DFT results

r²SCAN predicts that Mn<sub>2</sub>CoAs [I4<sub>1</sub>/amd] has a transport spin polarization for the optimal current direction of 0.0 %, a largest altermagnetic splitting between spin-up and spin-down bands of 0.00 eV and an average altermagnetic spin splitting of 0.000 eV.
r²SCAN predicts that NbMn<sub>2</sub>H<sub>7</sub> [Cc] has a transport spin polarization for the optimal current direction of 0.0 %, a largest altermagnetic splitting between spin-up and spin-down bands of 0.00 eV, an average altermagnetic spin splitting of 0.000 eV and an altermagnetic (AM) stabilisation energy ΔE = min(E<sub>non</sub>-AM) − min(E<sub>AM</sub>) of -32.9 meV per magnetic atom.